## YSbS [I4/mmm, No. 139]
DFT-HSE06 results
calculated E_g^SOC: 0.00 eV

## magnesium cadmium indium selenide (Mg6Cd2InSe9) [P1, No. 1]
HSEsol results
calculated E_g^SOC: 1.07 eV

## Cu2O [Pn-3m]
dielectric-dependent hybrid r2SCAN results
calculated energy gap including spin-orbit interaction: 1.76 eV
experiment: band gap = 2.06 eV (cuprite)

## Hf4C2BiS [P-6m2, No. 187]
DFT-r2SCAN results
calculated E_g^SOC: 0.00 eV

## Pd7Ge2Te [I4/mmm]
DFT-r2SCAN results
calculated E_g^SOC: 0.00 eV